Calculations on Zr2Ni2Ga (P4/mbm) with DFT-r2SCAN yield a bulk modulus of 147 GPa. With DFT-HSE06, we obtain for ordered SrMg$_{0.5}$Zn$_{0.5}$ (P4/mmm) an E$_{f}$ of -0.09 eV per atom. Calculations on ordered MgS$_{0.2}$Se$_{0.8}$ (Immm) with DFT-HSE06 yield a computed band gap E$_{g}$ of 2.69 eV. With DFT-r2SCAN, we obtain for PdCeF$_{6}$ (P$\bar{3}$1c) a mean atomic volume of 15.9 Å³ per atom. Calculations on HfSi$_{2}$(021)/Cr$_{2}$AlC(0001) with r²SCAN+rVV10 yield an ideal work of separation of 4.46 J/m², a minimum atom–atom distance between film and substrate of 2.24 angstrom and a Φ(HfSi$_{2}$) − Φ(Cr$_{2}$AlC) of 0.20 eV. With DFT-r2SCAN, we obtain for Ga$_{2}$CuRu (Cmme) a mean Ru Bader volume of 16.9 Å^3, a mean Cu Bader volume of 12.2 Å^3 and a mean Ga Bader volume of 12.2 Å^3. With DFT-r2SCAN, we obtain for FeTlS$_{2}$ (C2/m) a thallium electric field gradient (V$_{zz}$) of 6.03 ×10²¹ V/m², an electric field gradient asymmetry η at the thallium nucleus of 0.91, an iron electric field gradient (V$_{zz}$) of -2.16 ×10²¹ V/m² and an electric field gradient asymmetry η at the iron nucleus of 0.48. With DFT-PBEsol, we obtain for AlCuRu$_{4}$Mo$_{2}$ (R$\bar{3}$m) a DOS within ~0.4 eV of E$_{F}$ of 0.432 states/eV per atom.